Computed values

When lead bromofluoride [R-3m] is calculated with r2SCAN+rVV10, the formation energy is -1.77 eV/atom.

We ran r2SCAN+rVV10 on KMgBr3 [P63/mmc] and found that its formation energy is -1.80 eV/atom.

When Sr3TiIrO7 [I4mm] is calculated with r2SCAN, the formation energy is -2.70 eV/atom.

We ran HSE06 on NaCu3HfSe4 [P-43m] and found that its formation energy is -0.86 eV/atom.

We ran r2SCAN on Co13La6Sb [I4/mcm] and found that its formation energy is -0.18 eV/atom.

We ran PBE0 on beryllium aluminum oxide [Fd-3m] and found that its formation energy is -3.05 eV/atom. In the lab, BeAl2O4 (Pnma) shows a formation enthalpy of -549.4 kcal/mol (298 K).

When copper gallium telluride [Pna21] is calculated with r2SCAN+rVV10, the formation energy is -0.31 eV/atom. Experimentally, CuGaTe2 (I-42d) has a formation enthalpy of -168.2 kJ/mol.

When Ga3Ti2Hf3H [P63/mcm] is calculated with r2SCAN, the formation energy is -0.57 eV/atom.